Simulation summary

r2SCAN+rVV10 with HSE06 band edges run on Mg(OH)2 on PtSeS finished: ΔE_c (Mg(OH)2 relative to PtSeS) = 3.49 eV
r2SCAN+rVV10 with HSE06 band edges run on HfNI/HfSSe vdW heterojunction finished: ΔE_c (HfNI relative to HfSSe) = 0.912 eV
r2SCAN+rVV10 with HSE06 band edges run on MoS2/MgAl2S4 vdW heterojunction finished: ΔE_c (MoS2 relative to MgAl2S4) = -1.220 eV
r2SCAN+rVV10 with HSE06 band edges run on InOBr/Cu2WS4 vdW heterojunction finished: ΔE_c (InOBr relative to Cu2WS4) = -0.430 eV
r2SCAN+rVV10 with HSE06 band edges run on W0.25Mo0.75Te2/WSTe vdW heterojunction finished: ΔE_c (W0.25Mo0.75Te2 relative to WSTe) = -0.661 eV
r2SCAN+rVV10 with HSE06 band edges run on GeH on BiOBr finished: ΔE_c (GeH relative to BiOBr) = 1.682 eV
r2SCAN+rVV10 with HSE06 band edges run on SrFI/PtSSe vdW heterojunction finished: ΔE_c (SrFI relative to PtSSe) = 2.08 eV
r2SCAN+rVV10 with HSE06 band edges run on TiNBr/PbFI vdW heterojunction finished: ΔE_c (TiNBr relative to PbFI) = -1.16 eV
r2SCAN+rVV10 with HSE06 band edges run on SnO on MgAl2Se4 finished: ΔE_c (SnO relative to MgAl2Se4) = 1.13 eV